r²SCAN run on Nb3Al (space group P4/mmm) (remark: doubtful) finished: mean Fermi velocity = 3.497 10⁵ m/s